First-principles data

Ca2AsBr (R-3m) | PBE | total magnetic moment: 0.00 μB/formula unit
Sr2FeAuO6 (C2/m) | r²SCAN+U | net magnetisation per formula unit: 0.00 μB